First-principles data

C6N4 [Pm-3m]
functional: PET-OMat-S+D3(BJ) (machine-learned potential)
isotropic shear modulus μ (Hill approximation): 319.7 GPa
VRH Young's modulus: 745.9 GPa
relative total energy (P21/c phase taken as zero): -284.9 meV/atom
ν_VRH: 0.167
vL (polycrystal): 15.67 km s⁻¹
S-wave velocity of the polycrystalline material: 9.912 km s⁻¹

perovskite YRuO3, +2.4% biaxial strain in the (010) plane, other dimensions held
functional: DFT (PBEsol)
net spin moment: 0.19 μB/atom

Ag1 F2 K1 [P63/mmc, hexagonal], -3% biaxial strain in the (11-20) plane
functional: HSE06+BSE
binding energy Eb of the lowest-energy direct exciton: 1.699 eV

H1 I1 Y1 [R-3m, rhombohedral]
functional: r2SCAN+rVV10
DOS at EF with SOC: 0.11 per eV per atom

tetragonal InGaAs2(100) [zincblende (110)]/tetragonal CuGaTe2(110) heterojunction
functional: r2SCAN+rVV10
remark: not checked against measurements
VBO (film − the substrate): -0.40 eV
CBO (film − the substrate): -0.78 eV

Cl2 Ge1 [P-3m1, trigonal]
functional: r2SCAN+rVV10
theoretical density: 3.13 g/cm3
E_compound − E_competing phases: 93 meV/atom
energy of cohesion: 3.10 eV/atom

S4 Sb1 Sc4 [I4/m, tetragonal]
functional: SCAN
volume: 21.2 Å^3/atom

Te1 Zn1
functional: HSE06 hybrid DFT
calculated energy band gap: 2.30 eV
expt.: band gap = 2.26 eV (cubic, 300 K)

Fr3 H7 W1 [Fmm2, orthorhombic]
functional: r2SCAN shifted to the HSE06 gap
calculated absorption onset relative to the band gap: 0.29 eV
direct absorption onset at α = 10 μm⁻¹: 4.31 eV
direct-transition absorption coefficient α(589 nm): 0.00 per μm
ideal solar conversion efficiency of a 0.5 micron thick PV cell without phonon-assisted absorption: 5.9 %

SnS2 [R-3m], Nb on Sn's site, site 6c at 0 0 0.44
functional: HSE06 hybrid DFT
charge-state transition level (+/0) referenced to the VBM: 1.08 eV
charge-state transition level (+/0) under the CBM: 1.19 eV

CdIn2Se2Te2 [C2]
functional: r2SCAN meta-GGA
theoretical density: 5.435 g/cm3
mean nearest-neighbor separation: 2.683 Å
a: 8.630 Å
lattice constant b: 12.01 Å
c: 6.166 Å
β angle of the conventional unit cell: 133.8 °

Li3NpBr8 [C2/m]
functional: r2SCAN+rVV10
volume: 27.6 Å^3/atom